Computed values

formula & symmetry & functional & remark & result \\
\hline
AlPtMo$_6$ & Pm$\bar{3}$ & DFT (PBEsol) & - & unit cell volume (8 atoms) 120.5 Å³ \\
Ti4CP2N & P-3m1 & r2SCAN meta-GGA & - & unit cell volume (8 atoms) 98.95 Å³; volume per atom 12.37 Å³ \\
Cd$_2$BaO$_3$ & P$\bar{3}$m1 & DFT-LDA & - & unit-cell volume 87.42 Å³; number of atoms in the cell 6 \\
Co$_2$SiGe & Pmc2$_1$ & SevenNet-0 (machine-learned potential) & - & cell volume 99.63 Å³; number of formula units Z 2 \\
metallic silver & - & GFN1-xTB (tight binding) & - & volume of the conventional unit cell (4 atoms) 75.60 Å³; volume per atom 18.90 Å³ \\
Th2N2Se & I4/mmm & SevenNet-0+D3(BJ) (machine-learned potential) & - & cell volume 203.0 Å³; number of atoms in the cell 10 \\
rutile MoO2 & P42/mnm & DFT (PBEsol) & - & volume of the unit cell 67.38 Å³; number of formula units Z 2 \\
Li$_2$GeSe$_3$ & Imm2 & r2SCAN meta-GGA & - & unit cell volume (12 atoms) 283.0 Å³ \\
zinc telluride & - & SCAN & - & unit-cell volume (8 atoms) 225.8 Å³ \\
Rh & Fm-3m & r2SCAN meta-GGA & - & unit-cell volume 55.82 Å³; number of atoms in the cell 4 \\
TaMnBa$_2$O$_6$ & Fm$\bar{3}$m & PET-OMat-S (machine-learned potential) & - & unit-cell volume (Z = 4) 554.4 Å³ \\
Hg2AsF6 & P21/c & r2SCAN meta-GGA & - & conventional cell volume 616.3 Å³; number of atoms in the cell 36 \\
SrBa$_2$Cl$_6$ & P$\bar{6}$2m & SevenNet-l3i5 (machine-learned potential) & - & unit-cell volume 259.1 Å³; number of atoms in the cell 9 \\
Al$_{10}$As$_4$S$_9$ & P6$_3$ & r²SCAN+rVV10 & - & unit cell volume (Z = 2) 1032 Å³ \\
Sn$_2$GeSi & I$\bar{4}$2d & PET-OMat-S (machine-learned potential) & - & unit cell volume (16 atoms) 464.4 Å³; volume per atom 29.02 Å³ \\
Pd$_5$Ir$_4$ & I4/mmm & r2SCAN meta-GGA & - & conventional cell volume (Z = 2) 260.9 Å³; volume per atom 14.49 Å³ \\
TiZrTe$_2$ & P$\bar{3}$m1 & r²SCAN+rVV10 & - & conventional cell volume 92.96 Å³; number of formula units Z 1; volume per atom 23.24 Å³ \\
Re$_2$Ti$_2$SrBa$_3$O$_{12}$ & P4/mmm & r2SCAN meta-GGA & - & cell volume 255.2 Å³; number of formula units Z 1 \\
AgKC$_2$ & P4/mmm & DFT (PBEsol) & doubtful: it relaxed to a cell whose proportions differ from the given one's by over 8% & cell volume V 93.94 Å³; number of atoms in the cell 4 \\
BiCuCo & F$\bar{4}$3m & DFT-LDA & doubtful & cell volume V (Z = 4) 206.7 Å³ \\
Pb$_3$Zr$_5$O & P6$_3$/mcm & r2SCAN meta-GGA & - & unit-cell volume 369.4 Å³; number of atoms in the cell 18 \\
Ge$_3$BiGaTe$_6$ & R3m & vdW-DF3-opt1 & - & cell volume (hexagonal axes, 33 atoms) 929.3 Å³ \\
TiNiGe & P-62m & SOGGA & - & cell volume V (Z = 3) 120.6 Å³ \\
AlRu$_2$Mo & Fm$\bar{3}$m & DFT (PBE) & - & volume of the unit cell 228.6 Å³; number of formula units Z 4 \\